{"formula": "gamma-CuBr", "sg": "F-43m", "xc": "DFT (PBE)", "volume of the unit cell (8 atoms) [Å³]": 187.4}